First-principles data

- CaCuGe₂O₆ (P2₁/c): r²SCAN energy above hull 38 meV/atom, cohesive energy 5.02 eV/atom, density 4.88 g/cm³